## PbBi4Te7 (P-3m1), electrons
r2SCAN with spin–orbit coupling results
remark: The undoped crystal's own electrons and holes change the coefficient by 10 μV/K or more up to 10¹⁹ per cm³ at 300 K, up to 10¹⁹ at 600 K and up to 10²⁰ at 900 K, and the second set's often at heavier doping and lower temperature too. Those values, of which some even have their sign reversed, hang on the gap, and on giving electrons and holes the same relaxation time. r2SCAN usually makes a gap too narrow. HSE06 gives these bands a gap of 0.07 eV
thermoelectric power (TEP) at 900 K with doping of 1e+20 per cubic centimetre: -103 uV/K

## GaAl7N8 (Cm, #8), negative charge carriers (e⁻)
r2SCAN with spin–orbit coupling results
thermoelectric power (TEP) at 900 K with doping of 1e+18 per cubic centimetre: -484 uV/K
thermoelectric power (TEP) at 900 K with doping of 1e+19 per cubic centimetre: -289 uV/K
thermoelectric power (TEP) at 900 K with doping of 1e+20 per cubic centimetre: -118 uV/K

## Sr5P3F (P63/mcm), electrons
r2SCAN with spin–orbit coupling results
remark: The undoped crystal's own electrons and holes change the coefficient by 10 μV/K or more up to 10¹⁸ per cm³ at 900 K, and the second set's often at heavier doping and lower temperature too. Those values hang on the gap, and on giving electrons and holes the same relaxation time. r2SCAN usually makes a gap too narrow. HSE06 gives these bands a gap of 1.51 eV
thermoelectric power (TEP) at 900 K with doping of 1e+18 per cubic centimetre: -699 uV/K
thermoelectric power (TEP) at 900 K with doping of 1e+19 per cubic centimetre: -514 uV/K
thermoelectric power (TEP) at 900 K with doping of 1e+20 per cubic centimetre: -316 uV/K
thermoelectric power (TEP) at 900 K with doping of 1e+21 per cubic centimetre: -133 uV/K

## scheelite-type scandium vanadate (I41/a, #88), holes
HSE06 with spin–orbit coupling results
thermoelectric power (TEP) at 900 K with doping of 1e+18 per cubic centimetre: 851 uV/K
thermoelectric power (TEP) at 900 K with doping of 1e+19 per cubic centimetre: 653 uV/K
thermoelectric power (TEP) at 900 K with doping of 1e+20 per cubic centimetre: 455 uV/K
thermoelectric power (TEP) at 900 K with doping of 1e+21 per cubic centimetre: 257 uV/K